{"formula": "La₂Ni₈Sb", "sg": "Amm2", "xc": "r2SCAN", "lanthanum 5d density of states at the Fermi energy per eV per lanthanum atom": 0.34, "lanthanum 4f density of states at the Fermi energy per eV per lanthanum atom": 0.045, "nickel 3d density of states at the Fermi energy per eV per nickel atom": 0.73, "antimony 5s density of states at the Fermi energy per eV per antimony atom": 0.033, "antimony 5p density of states at the Fermi energy per eV per antimony atom": 0.35}
{"formula": "InLa₂Mg₃Ni₂", "sg": "Cm", "xc": "r2SCAN", "lanthanum 5d density of states at the Fermi energy per eV per lanthanum atom": 0.68, "lanthanum 4f density of states at the Fermi energy per eV per lanthanum atom": 0.069, "nickel 3d density of states at the Fermi energy per eV per nickel atom": 0.30, "indium 5s density of states at the Fermi energy per eV per indium atom": 0.022, "indium 5p density of states at the Fermi energy per eV per indium atom": 0.45}
{"formula": "AuMo6Te6", "sg": "C2", "xc": "r²SCAN+rVV10", "gold 5d density of states at the Fermi energy per eV per gold atom": 0.22, "molybdenum 4d density of states at the Fermi energy per eV per molybdenum atom": 0.31, "tellurium 5s density of states at the Fermi energy per eV per tellurium atom": 0.005, "tellurium 5p density of states at the Fermi energy per eV per tellurium atom": 0.38}
{"formula": "Ca2MgPd5Ga2", "sg": "P4/mbm", "xc": "r2SCAN", "calcium 3d density of states at the Fermi energy per eV per calcium atom": 0.26, "palladium 4d density of states at the Fermi energy per eV per palladium atom": 0.20, "gallium 4s density of states at the Fermi energy per eV per gallium atom": 0.11, "gallium 4p density of states at the Fermi energy per eV per gallium atom": 0.44}
{"formula": "O₅PRh", "sg": "C2/c", "xc": "r2SCAN", "rhodium 4d density of states at the Fermi energy per eV per rhodium atom": 0.78, "phosphorus 3p density of states at the Fermi energy per eV per phosphorus atom": 0.009, "oxygen 2p density of states at the Fermi energy per eV per oxygen atom": 0.23}
{"formula": "Ag5Au2Zn4", "sg": "C2/m", "xc": "r2SCAN", "silver 4d density of states at the Fermi energy per eV per silver atom": 0.034, "gold 5d density of states at the Fermi energy per eV per gold atom": 0.056, "zinc 3d density of states at the Fermi energy per eV per zinc atom": 0.005}
{"formula": "CeN", "sg": "Fm-3m", "xc": "r2SCAN", "cerium 5d density of states at the Fermi energy per eV per cerium atom": 0.29, "cerium 4f density of states at the Fermi energy per eV per cerium atom": 1.44, "nitrogen 2p density of states at the Fermi energy per eV per nitrogen atom": 0.025}
{"formula": "Fe₄MnW", "sg": "F4̄3m", "xc": "r2SCAN", "tungsten 5d density of states at the Fermi energy per eV per tungsten atom": 0.70, "manganese 3d density of states at the Fermi energy per eV per manganese atom": 0.27, "iron 3d density of states at the Fermi energy per eV per iron atom": 0.52}
{"formula": "CuZn13", "sg": "C2/m", "xc": "r2SCAN", "copper 3d density of states at the Fermi energy per eV per copper atom": 0.081, "zinc 3d density of states at the Fermi energy per eV per zinc atom": 0.007}
{"formula": "LaPtP", "sg": "P63/mmc", "xc": "r2SCAN", "lanthanum 5d density of states at the Fermi energy per eV per lanthanum atom": 0.46, "lanthanum 4f density of states at the Fermi energy per eV per lanthanum atom": 0.041, "platinum 5d density of states at the Fermi energy per eV per platinum atom": 0.074, "phosphorus 3p density of states at the Fermi energy per eV per phosphorus atom": 0.11}
{"formula": "La2Pt4Zn3Sn", "sg": "P-4m2", "xc": "r2SCAN", "lanthanum 5d density of states at the Fermi energy per eV per lanthanum atom": 0.93, "lanthanum 4f density of states at the Fermi energy per eV per lanthanum atom": 0.11, "platinum 5d density of states at the Fermi energy per eV per platinum atom": 0.29, "zinc 3d density of states at the Fermi energy per eV per zinc atom": 0.013, "tin 5s density of states at the Fermi energy per eV per tin atom": 0.030, "tin 5p density of states at the Fermi energy per eV per tin atom": 0.82}
{"formula": "InMg₃Sn₂", "sg": "C2/c", "xc": "r2SCAN", "indium 5s density of states at the Fermi energy per eV per indium atom": 0.14, "indium 5p density of states at the Fermi energy per eV per indium atom": 0.33, "tin 5s density of states at the Fermi energy per eV per tin atom": 0.075, "tin 5p density of states at the Fermi energy per eV per tin atom": 0.39}
{"formula": "SrNi4Ge4", "sg": "I4/m", "xc": "r2SCAN", "strontium 4d density of states at the Fermi energy per eV per strontium atom": 0.23, "nickel 3d density of states at the Fermi energy per eV per nickel atom": 0.13, "germanium 4s density of states at the Fermi energy per eV per germanium atom": 0.014, "germanium 4p density of states at the Fermi energy per eV per germanium atom": 0.12}
{"formula": "AuCu₃Ge₄Sr₂", "sg": "P4̄m2", "xc": "r2SCAN", "strontium 4d density of states at the Fermi energy per eV per strontium atom": 0.35, "copper 3d density of states at the Fermi energy per eV per copper atom": 0.14, "gold 5d density of states at the Fermi energy per eV per gold atom": 0.16, "germanium 4s density of states at the Fermi energy per eV per germanium atom": 0.057, "germanium 4p density of states at the Fermi energy per eV per germanium atom": 0.51}
{"formula": "TlNp2F8", "sg": "C2/m", "xc": "r²SCAN+U", "thallium 6s density of states at the Fermi energy per eV per thallium atom": 0.003, "thallium 6p density of states at the Fermi energy per eV per thallium atom": 0.009, "neptunium 6d density of states at the Fermi energy per eV per neptunium atom": 0.031, "neptunium 5f density of states at the Fermi energy per eV per neptunium atom": 3.95, "fluorine 2p density of states at the Fermi energy per eV per fluorine atom": 0.047}
{"formula": "Al₅Pd₂", "sg": "C2/c", "xc": "r2SCAN", "palladium 4d density of states at the Fermi energy per eV per palladium atom": 0.097, "aluminum 3p density of states at the Fermi energy per eV per aluminum atom": 0.18}